HSE06 predicts that a substitutional Mg impurity at the Dy site (MgDy) in Sr2DyNbO6 (No. 14) (remark: 4f levels left out) has a (2+/+) CTL above the VBM of 0.80 eV, a (2+/+) CTL below the CBM of 4.07 eV, a (+/−) CTL above the VBM of 1.18 eV and a (+/−) CTL below the CBM of 3.70 eV.

HSE06 predicts that GdBiV2O8 (No. 119) has a formation enthalpy of -2.5 eV atom⁻¹.